1. Ca-Mg-Tl-Al compound CaMgTl₂Al in I4̄m2, tetragonal: DFT (PBEsol) unit cell volume (Z = 2) 251.3 Å³
2. MgCr2O4 in Fd-3m: HSE06+D3 conventional cell volume 565.0 Å³, number of formula units Z 8
3. Ba-In-Ga compound Ba₂In₃Ga in Cm, monoclinic: r2SCAN meta-GGA volume of the conventional unit cell 371.9 Å³, number of formula units Z 2
4. La2MnNi3As4 in P-4m2: r2SCAN meta-GGA unit cell volume (Z = 1) 176.9 Å³
5. lead titanium tin oxide Pb₂TiSnO₆ in P4/mmm, tetragonal: DFT (PBEsol) unit-cell volume (Z = 1) 127.6 Å³
6. aluminum phosphide in P4₂/mnm, tetragonal: SCAN+rVV10 volume of the unit cell 170.3 Å³, number of atoms in the cell 8, volume per atom 21.29 Å³
7. wurtzite magnesium telluride: r2SCAN+rVV10 unit cell volume 133.7 Å³, number of atoms in the cell 4, volume per atom 33.42 Å³
8. W-Ni-Al-Ga compound WNi₃AlGa in P4mm, tetragonal: PET-OMat-S (machine-learned potential) unit cell volume 75.18 Å³, number of formula units Z 1, volume per atom 12.53 Å³